First-principles data

According to DFT (r2SCAN), a neutral Vac_Ti center in Ti3VN4 (space group Cmmm) (Wyckoff position 2a at (0, 0, 0), Ti-rich limit) has an energy of formation with atoms fixed at their unrelaxed positions of 4.17 eV and a ΔM_tot of 1 μB.